DFT results

formula, symmetry, case, theory, result
Rh3Hf2Li, P-3m1, "wavelength: 633, thickness: 10", PBEsol, CIELAB yellow-blue coordinate b* 5; C* value in CIELAB colour space 6; integrated solar absorptance A_sol of an optically flat surface 44 %; visible light transmission (VLT) at 10 nm film thickness 32 %; width of the energy window where the principal components of Re ε differ in sign 0.00 eV; reflectance difference between polarizations at 633 nm 6 points
Zr3RbC2O2, P63/mmc, "wavelength: 633, thickness: 10", PBEsol, CIELAB yellow-blue coordinate b* 4; C* value in CIELAB colour space 15; integrated solar absorptance A_sol of an optically flat surface 60 %; visible light transmission (VLT) at 10 nm film thickness 58 %; width of the energy window where the principal components of Re ε differ in sign 0.92 eV; reflectance difference between polarizations at 633 nm 14 points
IrRh4Sc, C2/m, "wavelength: 633, thickness: 10", PBEsol, CIELAB yellow-blue coordinate b* 9; C* value in CIELAB colour space 9; integrated solar absorptance A_sol of an optically flat surface 25 %; visible light transmission (VLT) at 10 nm film thickness 15 %; width of the energy window where the principal components of Re ε differ in sign 0.00 eV; reflectance difference between polarizations at 633 nm 4 points
Sn4Mo3Y2, P21/c, "wavelength: 190, thickness: 10", r2SCAN, CIELAB yellow-blue coordinate b* 2; C* value in CIELAB colour space 2; integrated solar absorptance A_sol of an optically flat surface 49 %; visible light transmission (VLT) at 10 nm film thickness 24 %; width of the energy window where the principal components of Re ε differ in sign 0.00 eV; reflectance difference between polarizations at 190 nm 5 points